DFT results

[r2SCAN] Fe1 La1 Si1 in P4/nmm, no. 129: states at the Fermi level = 0.74 per eV per atom
[r2SCAN] Ga1 In1 Sc1 Zn1 in Pmmm, no. 47: states at the Fermi level = 0.29 per eV per atom
[r2SCAN] Ca3 Ga8 Pt3 in Immm, no. 71: states at the Fermi level = 0.31 per eV per atom
[r2SCAN] Ba2 Ga4 Pd3 Pt1 in P-4m2, no. 115: states at the Fermi level = 0.52 per eV per atom